Simulation summary

crystal  space group  case  method  empty surface states below conduction bottom [eV]  tensile surface stress averaged over directions [N/m]
orthorhombic Bi(HSeO$_{3}$)(SeO$_{3}$)  Cmc2$_{1}$  (100) surface, terminated by 2 O over BiHSe$_{2}$O$_{2}$  r2SCAN+rVV10  0.25  0.3
okayamalite (Ca$_{2}$SiB$_{2}$O$_{7}$)  -  (100) surface, terminated by O over Ca  DFT (r2SCAN)  1.10  -0.4